DFT results

Ag$_3$Fe(CN)$_6$ (space group P$\bar{3}$1m, trigonal) was studied in r²SCAN, where its vibrational entropy (50 K) equals 80 J/(mol K), its vibrational entropy (100 K) equals 168 J/(mol K), its vibrational entropy (200 K) equals 307 J/(mol K), its vibrational entropy (298 K) equals 416 J/(mol K), its vibrational entropy (600 K) equals 638 J/(mol K) and its vibrational entropy (1000 K) equals 818 J/(mol K).
Mn (space group I4/mmm, tetragonal) was studied in r²SCAN, where its energy above hull equals 0.0 meV/atom, its cohesive energy equals 3.23 eV/atom, its states at Fermi level equals 0.70 per eV per atom, its unenhanced Sommerfeld coefficient equals 1.66 mJ/(mol K²) and its density equals 6.11 g/cm³. Experimentally, Mn (bcc) has a density of 7.43 g/cm³ (293 K). Experimentally, Mn (cubic) has a cohesive energy of 2.92 eV per atom and a Sommerfeld coefficient of 14 mJ/(mol K²).
Within r²SCAN, Fe$_3$GaN (space group Cmcm, orthorhombic) is found to have an energy above hull of 218 meV/atom, a cohesive energy of 4.37 eV/atom, a states at Fermi level of 0.48 per eV per atom, an unenhanced Sommerfeld coefficient of 5.60 mJ/(mol K²) and a density of 7.49 g/cm³.
Within r²SCAN, Ti$_2$MoGa (space group Fm$\bar{3}$m, cubic) is found to have a lowest optical phonon at the zone centre (negative if imaginary) of 166.4 cm⁻¹, a mean linear thermal expansion coefficient at 300 K of 7.584 10⁻⁶/K, a mean Grüneisen parameter at 300 K of 1.483, a heat capacity at constant pressure at 300 K of 94.32 J/(mol K) and an entropy at 298.15 K of 114.32 J/(mol K).
Y$_6$In$_5$Al (space group Cmmm, orthorhombic) was studied in r²SCAN, where its energy above hull equals 41 meV/atom, its cohesive energy equals 3.93 eV/atom, its states at Fermi level equals 0.46 per eV per atom, its unenhanced Sommerfeld coefficient equals 13.0 mJ/(mol K²) and its density equals 6.05 g/cm³.
Within r²SCAN, Ta$_2$WGa$_2$ (space group P4/mbm, tetragonal) is found to have an energy above hull of 42 meV/atom, a cohesive energy of 6.13 eV/atom, a states at Fermi level of 0.27 per eV per atom, an unenhanced Sommerfeld coefficient of 3.20 mJ/(mol K²), a density of 14.32 g/cm³ and a formation energy with spin-orbit coupling of -0.226 eV/atom.
La$_2$Zn$_3$ (space group Fdd2, orthorhombic) was studied in r²SCAN, where its energy above hull equals 67 meV/atom, its cohesive energy equals 2.76 eV/atom, its states at Fermi level equals 0.99 per eV per atom, its unenhanced Sommerfeld coefficient equals 11.60 mJ/(mol K²) and its density equals 6.62 g/cm³.
SrMg$_9$Pd$_2$ (space group I4$_1$/amd, tetragonal) was studied in r²SCAN, where its energy above hull equals 25 meV/atom, its cohesive energy equals 2.40 eV/atom, its states at Fermi level equals 0.57 per eV per atom, its unenhanced Sommerfeld coefficient equals 16.1 mJ/(mol K²) and its density equals 3.22 g/cm³.
a-C:H (34 at.% H, mass density 1.743 g cm⁻³) was studied in r2SCAN+rVV10 (remark: a learned potential made the glass), where its vibrational entropy at 300 K equals 0.707 k_B per atom and its zero-point energy equals 213 meV/atom.
ZrTiSi (space group I4/mmm, tetragonal) was studied in r²SCAN, where its energy above hull equals 14 meV/atom, its cohesive energy equals 5.84 eV/atom, its states at Fermi level equals 0.51 per eV per atom, its unenhanced Sommerfeld coefficient equals 3.57 mJ/(mol K²) and its density equals 5.22 g/cm³.
Within PBEsol+DMFT at 600 K with a fixed double counting, Ti$_5$Mn$_4$ (space group P$\bar{3}$m1, trigonal) (double counting: fixed, bands: pbesol, kelvin: 600) is found to have a magnetic ions' share of the states at the poorer edge of the gap by DMFT, taken as 0 if there is no gap or a wide band sets it of 0.00 % and an electronic heat capacity coefficient by DMFT of 58.5 mJ/(mol K²).
SrFe$_2$In$_9$ (space group P6/mmm, hexagonal) was studied in r²SCAN, where its energy above hull equals 95 meV/atom, its cohesive energy equals 2.80 eV/atom, its states at Fermi level equals 0.32 per eV per atom, its unenhanced Sommerfeld coefficient equals 9.0 mJ/(mol K²) and its density equals 7.11 g/cm³.
HgNi (space group Pm-3m) (on the lattice of AuNi) was studied in PBEsol+DMFT, where its electronic heat capacity coefficient γ equals 3.162 mJ/(mol K²).
Within r²SCAN, La$_3$Mg$_4$In$_4$ (space group Immm, orthorhombic) is found to have an energy above hull of 0.0 meV/atom, a cohesive energy of 3.09 eV/atom, a states at Fermi level of 0.32 per eV per atom, an unenhanced Sommerfeld coefficient of 8.4 mJ/(mol K²) and a density of 5.36 g/cm³.
Within PBEsol+DMFT, Mn$_3$Fe$_2$Co$_3$ (space group Pmm2, orthorhombic) is found to have an electronic heat capacity coefficient γ of 46.376 mJ/(mol K²).
Within r²SCAN, Zn$_4$P$_6$ON$_{12}$ (space group I$\bar{4}$3m, cubic) is found to have an isochoric heat capacity (50 K) of 32 J/(mol K), an isochoric heat capacity (100 K) of 113 J/(mol K), an isochoric heat capacity (200 K) of 244 J/(mol K), an isochoric heat capacity (298 K) of 338 J/(mol K), an isochoric heat capacity (600 K) of 481 J/(mol K) and an isochoric heat capacity (1000 K) of 536 J/(mol K).
Within r²SCAN, Y$_3$Sc$_5$ (space group Pmm2, orthorhombic) is found to have an energy above hull of 43 meV/atom, a cohesive energy of 4.02 eV/atom, a states at Fermi level of 0.93 per eV per atom, an unenhanced Sommerfeld coefficient of 17.60 mJ/(mol K²) and a density of 3.63 g/cm³.
In$_3$Te$_2$ (space group R$\bar{3}$m, rhombohedral) (temperature: 300) was studied in self-consistent phonons (a learned potential corrected by r2SCAN, on DFT's structure as the potential relaxed it when warm), where its lowest static frequency in the superlattice at 300 K by SCPH in a potential corrected to r2SCAN equals 28 cm⁻¹, its static frequency of the softest mode that doubles the cell at 300 K by SCPH in a potential corrected to r2SCAN equals 30 cm⁻¹, its static frequency of the lowest optical mode at Γ at 300 K by SCPH in a potential corrected to r2SCAN equals 51 cm⁻¹, its anharmonicity σ, with zero-point motion, at 300 K by SCPH in a potential corrected to r2SCAN equals 0.37, its vibrational free energy at 300 K by SCPH in a potential corrected to r2SCAN equals -82.1 meV per atom and its vibrational entropy at 300 K by SCPH in a potential corrected to r2SCAN equals 258.0 J/(mol K).
NbZn$_{13}$ (space group C2/m, monoclinic) was studied in r²SCAN, where its energy above hull equals 69 meV/atom, its cohesive energy equals 1.82 eV/atom, its states at Fermi level equals 0.16 per eV per atom, its unenhanced Sommerfeld coefficient equals 5.2 mJ/(mol K²) and its density equals 7.23 g/cm³.
ZrTiSnC (space group P$\bar{3}$m1, trigonal) was studied in r²SCAN, where its energy above hull equals 30 meV/atom, its cohesive energy equals 6.12 eV/atom, its states at Fermi level equals 0.41 per eV per atom, its unenhanced Sommerfeld coefficient equals 3.84 mJ/(mol K²), its density equals 6.80 g/cm³ and its formation energy with spin-orbit coupling equals -0.810 eV/atom.
Within r²SCAN, NdCoAl$_4$ (space group Pmma, orthorhombic) is found to have an energy above hull of 0.0 meV/atom, a states at Fermi level of 0.25 per eV per atom, an unenhanced Sommerfeld coefficient of 3.54 mJ/(mol K²) and a density of 4.91 g/cm³.
InZrTe$_2$ (space group P$\bar{3}$m1, trigonal) was studied in r2SCAN+rVV10, where its energy above hull equals 61 meV/atom, its cohesive energy equals 4.14 eV/atom, its states at Fermi level equals 0.40 per eV per atom, its unenhanced Sommerfeld coefficient equals 3.80 mJ/(mol K²), its density equals 6.48 g/cm³ and its formation energy with spin-orbit coupling equals -0.727 eV/atom.
Within PBEsol+DMFT, epsilon-Ni$_3$N is found to have an electronic heat capacity coefficient γ of 8.020 mJ/(mol K²).
Within r²SCAN, Cu$_9$Al$_4$ (Al → Sb substitution at 5 of 16 Al sites) (remark: it fails the test of stability) is found to have a volume change on forming from the elements of -6.67 %, a heat of formation of -0.0787 eV/atom and an energy above competing phases of 0.0922 eV/atom.
URhSn (space group P$\bar{6}$2m, hexagonal) was studied in r²SCAN, where its energy above hull equals 0.0 meV/atom, its cohesive energy equals 5.37 eV/atom, its states at Fermi level equals 0.83 per eV per atom, its unenhanced Sommerfeld coefficient equals 5.85 mJ/(mol K²), its density equals 11.89 g/cm³ and its formation energy with spin-orbit coupling equals -0.658 eV/atom.
Nb$_6$IrPt (space group Pm$\bar{3}$, cubic) was studied in PET-OMAD-S (machine-learned potential), where its mean linear thermal expansion coefficient at 300 K equals 6.845 10⁻⁶/K, its mean Grüneisen parameter at 300 K equals 1.755, its heat capacity at constant pressure at 300 K equals 193.68 J/(mol K) and its entropy at 298.15 K equals 291.60 J/(mol K).
Within r2SCAN, harmonic, at constant volume, SrIr4Ge2 (space group P42/mnm) is found to have a harmonic heat capacity at 298 K by r2SCAN of 165.9 J/(mol K).
Within PBEsol+DMFT, PbRuO$_3$ (space group Pnma, orthorhombic) (at p = 8 GPa) is found to have an electronic heat capacity coefficient γ of 18.625 mJ/(mol K²).
rhombohedral perovskite LaAlO$_3$ was studied in r2SCAN, harmonic, at constant volume, where its harmonic heat capacity at 298 K by r2SCAN equals 93.5 J/(mol K). When LaAlO3 (R-3c) is measured, the heat capacity is 185.29 J/(mol K) for La2Al2O6 (298 K).
Nb$_3$Hg$_2$ (space group I4/mmm, tetragonal) was studied in PBEsol+DMFT, where its electronic heat capacity coefficient γ equals 7.055 mJ/(mol K²).
Within PBEsol+DMFT, Mg$_2$Co$_2$Ga$_3$ (space group C2/m, monoclinic) is found to have an electronic heat capacity coefficient γ of 13.118 mJ/(mol K²).
Mg6RhSb2 (space group P-62m) was studied in r²SCAN, where its energy above hull equals 56 meV/atom, its cohesive energy equals 2.69 eV/atom, its states at Fermi level equals 0.36 per eV per atom, its unenhanced Sommerfeld coefficient equals 7.56 mJ/(mol K²), its density equals 4.19 g/cm³ and its formation energy with spin-orbit coupling equals -0.384 eV/atom.